Calculated properties

Q: What does HSE06 give for a Lu(Y) center (site 2 of 2) in Y₂ZnO₄ (No. 12) (substitution level 1/8)?
A: The computed largest Eg near the Fermi energy is 4.623 eV and the computed HOMO-LUMO gap is 4.623 eV.